PET-MAD-S 1.6 (machine-learned potential) run on Al1 Au2 In1 Se4 [No. 82] finished: unit-cell volume = 411.5 Å³, number of formula units Z = 2, volume per atom = 25.72 Å³
r2SCAN meta-GGA run on La2 O11 Ti4 [No. 4] finished: unit-cell volume (Z = 2) = 391.7 Å³, volume per atom = 11.52 Å³
r²SCAN+rVV10 run on Cl2 Gd2 Si1 [No. 164] finished: unit-cell volume (Z = 1) = 133.4 Å³
r²SCAN+rVV10 run on CsSbTe [P21/m] finished: unit-cell volume = 271.4 Å³, number of formula units Z = 2
r2SCAN meta-GGA run on KAgPd2F6 [Pmn21] finished: unit-cell volume = 291.2 Å³, number of atoms in the cell = 20
r2SCAN meta-GGA run on Mg3Rh3Ga [I4mm] finished: unit-cell volume (Z = 2) = 213.5 Å³, volume per atom = 15.25 Å³
r2SCAN meta-GGA run on K4BaU3O12 [Im-3m] finished: unit-cell volume (40 atoms) = 687.2 Å³
MS-PBEl run on Ge1 La2 Ru2 Si1 [No. 99] finished: unit-cell volume = 130.7 Å³, number of atoms in the cell = 6
r2SCAN meta-GGA run on La1 Rh1 Si3 [No. 107] finished: unit-cell volume = 180.1 Å³, number of atoms in the cell = 10
HSE06 hybrid DFT run on MnSbO2I [P21/m] (remark: not the ground state) finished: unit-cell volume (10 atoms) = 217.9 Å³, volume per atom = 21.79 Å³
r²SCAN+rVV10 run on C13H7Cl3O2 [P-1] finished: unit-cell volume (50 atoms) = 602.0 Å³, volume per atom = 12.04 Å³
r2SCAN meta-GGA run on Cu3Au-type HfIr3 finished: unit-cell volume = 61.28 Å³, number of atoms in the cell = 4, volume per atom = 15.32 Å³
Stillinger-Weber (force field) run on Hg3 S2 Se1 [No. 160] finished: unit-cell volume (hexagonal axes) = 469.3 Å³, number of formula units Z = 3, volume per atom = 26.07 Å³
r2SCAN meta-GGA run on Al3 Ga1 Ge2 Mg2 N8 [No. 8] finished: unit-cell volume = 360.3 Å³, number of formula units Z = 2, volume per atom = 11.26 Å³
r2SCAN meta-GGA run on Ba3 N3 Y1 [No. 14] finished: unit-cell volume (28 atoms) = 663.6 Å³
PBEsol+U+D3(BJ) run on Cl1 N1 U1 [No. 129] (remark: doubtful: it relaxed to a cell whose proportions differ from the given one's by over 8%) finished: unit-cell volume (6 atoms) = 104.5 Å³
SevenNet-l3i5 (machine-learned potential) run on Ge1 N4 O2 Si2 Ti1 [No. 1] finished: unit-cell volume = 137.5 Å³, number of atoms in the cell = 10
r²SCAN+rVV10 run on InS [P63/mmc] finished: unit-cell volume (Z = 4) = 210.2 Å³, volume per atom = 26.27 Å³
r2SCAN meta-GGA run on Fe16 Ge1 Rb4 Te19 [No. 5] finished: unit-cell volume (80 atoms) = 2419 Å³
r²SCAN+U run on In2Cr2O7 [I-4] finished: unit-cell volume (44 atoms) = 476.5 Å³
r2SCAN meta-GGA run on B1 Be3 Nb2 [No. 187] finished: unit-cell volume (6 atoms) = 64.44 Å³, volume per atom = 10.74 Å³
PET-OMAD-S (machine-learned potential) run on Ca1 In2 La1 Pt4 [No. 187] finished: unit-cell volume = 166.4 Å³, number of atoms in the cell = 8, volume per atom = 20.80 Å³
r2SCAN meta-GGA run on P6 Pd5 Sr4 Zn1 [No. 12] finished: unit-cell volume = 616.3 Å³, number of formula units Z = 2
r2SCAN meta-GGA run on As1 Ni1 P1 [No. 198] finished: unit-cell volume (12 atoms) = 175.2 Å³
r²SCAN0 run on In3GaSbPAs2 [Cm] finished: unit-cell volume = 435.7 Å³, number of formula units Z = 2
DFT (PBE) run on cubic perovskite RbPbCl3 finished: unit-cell volume (5 atoms) = 185.5 Å³, volume per atom = 37.11 Å³
DFT (PBE) run on Ta1 W1 [No. 141] finished: unit-cell volume (Z = 8) = 272.8 Å³
r2SCAN meta-GGA run on Ga1 Pd2 Sb1 Zr2 [No. 160] finished: unit-cell volume (hexagonal axes) = 739.4 Å³, number of atoms in the cell = 36, volume per atom = 20.54 Å³
DFT (PBE) run on B2 GdZn finished: unit-cell volume = 46.90 Å³, number of formula units Z = 1, volume per atom = 23.45 Å³
r²SCANh run on Ba1 Bi2 O6 [No. 193] finished: unit-cell volume (18 atoms) = 311.0 Å³, volume per atom = 17.28 Å³
r2SCAN meta-GGA run on Co4 Ga5 Ni1 [No. 123] finished: unit-cell volume = 117.4 Å³, number of formula units Z = 1
DFT-LDA run on Al6 Cr1 Ti1 [No. 123] (remark: doubtful) finished: unit-cell volume (8 atoms) = 114.6 Å³